Simulation summary

chalcopyrite ZnSiAs2 [No. 122], temperature: 300 by PET-OMat, anharmonic (SCPH), on a structure that the potential relaxed and DFT didn't => lowest static frequency in the superlattice at 300 K by SCPH in a learned potential 46 cm⁻¹, static frequency of the softest mode that doubles the cell at 300 K by SCPH in a learned potential 58 cm⁻¹, static frequency of the lowest optical mode at Γ, if it's polar, at 300 K by SCPH in a learned potential 70 cm⁻¹, anharmonicity σ at 300 K by SCPH in a learned potential 0.20, vibrational free energy at 300 K by SCPH in a learned potential -10.8 meV per atom, temperature from which it is stable by SCPH in a learned potential 0.0 K